DFT results

Compound  Space group  Theory  Result
InAlPAs  Pmm2  r2SCAN meta-GGA  unit-cell volume 193.7 Å³; number of atoms in the cell 8
AuBr2Cs3  No. 139  r2SCAN+rVV10  unit cell volume 558.9 Å³; number of atoms in the cell 12
Ga4SSe3  No. 156  PBE+D3(BJ)  unit cell volume 189.0 Å³; number of formula units Z 1
K2PaTe4Tl  No. 10  r2SCAN+rVV10  cell volume 300.2 Å³; number of atoms in the cell 8